Computed values

| crystal | symmetry | method | remark | result |
|---|---|---|---|---|
| CaGaGe | P63/mmc | r2SCAN + SOC | The undoped crystal's own electrons and holes change the coefficient by 10 μV/K or more up to 10²¹ per cm³ at 300 K, up to 10²¹ at 600 K and up to 10²¹ at 900 K, and the second set's often at heavier doping and lower temperature too. Those values, of which some even have their sign reversed, hang on the overlap, and on giving electrons and holes the same relaxation time. r2SCAN can close a real gap. HSE06 gives these bands no gap | intrinsic thermopower at 600 K with a scattering rate proportional to the density of states 6 μV K⁻¹; intrinsic thermopower at 900 K with a scattering rate proportional to the density of states 6 μV K⁻¹ |
| Ge2TeS | P21/m | r2SCAN + SOC | The undoped crystal's own electrons and holes change the coefficient by 10 μV/K or more up to 10¹⁸ per cm³ at 600 K and up to 10¹⁹ at 900 K, and the second set's often at heavier doping and lower temperature too. Those values hang on the gap, and on giving electrons and holes the same relaxation time. r2SCAN usually makes a gap too narrow. HSE06 gives these bands a gap of 0.83 eV | intrinsic thermopower at 300 K with a scattering rate proportional to the density of states 602 μV K⁻¹; intrinsic thermopower at 600 K with a scattering rate proportional to the density of states 207 μV K⁻¹; intrinsic thermopower at 900 K with a scattering rate proportional to the density of states 106 μV K⁻¹ |